{"compound": "Ca2MgCl6", "space_group": "C2/m, #12", "system": "temperature: 300", "method": "Boltzmann equation in PET-OMat, on a structure that the potential relaxed and DFT didn't", "free path beyond which half of the heat is carried at 300 K by the Boltzmann equation in a learned potential [nm]": 12.1}